Simulation summary

According to DFT (r2SCAN), rhombohedral La2Ag12Al5 (space group R-3m, No. 166) has an orbital-resolved DOS at E_F for La 5d (eV⁻¹ per La atom) of 1.44, an orbital-resolved DOS at E_F for La 4f (eV⁻¹ per La atom) of 0.080, an orbital-resolved DOS at E_F for Ag 4d (eV⁻¹ per Ag atom) of 0.057 and an orbital-resolved DOS at E_F for Al 3p (eV⁻¹ per Al atom) of 0.34.
According to DFT (r2SCAN), a Ta–O defect pair (Ta_Mo–O_S) in molybdenite (MoS2) (space group P63/mmc, No. 194) has a lowest energy found at a separation of 3.98 Å relative to the nearest-neighbor pair (charge state -1) of 0.24 eV, a lowest energy found at a separation of 4.61 Å relative to the nearest-neighbor pair (charge state -1) of 0.29 eV and a lowest energy found at a separation of 5.08 Å relative to the nearest-neighbor pair (charge state -1) of 0.24 eV.